{"compound": "potassium cerium europium oxide K3Ce2EuO6", "space_group": "C2/m", "system": "151Eu Mössbauer parameters", "method": "r2SCAN", "isomer shift at Eu nuclei (EuF3 standard) [mm/s]": -6.4}
{"compound": "Eu-Yb-Sn compound EuYbSn", "space_group": "P6_3/mmc", "system": "151Eu Mössbauer parameters", "method": "r2SCAN", "isomer shift at Eu nuclei (EuF3 standard) [mm/s]": -7.9, "Eu quadrupole coupling constant [mm/s]": 0.59, "EFG Vzz (Eu) [×10²¹ V/m²]": 0.47, "EFG asymmetry parameter η at the Eu site": 0.00}